AlGeP [#156] / PET-OMat-S (machine-learned potential) / lowest q = 0 optical phonon frequency ν_opt (minus sign if imaginary) 71.11 cm⁻¹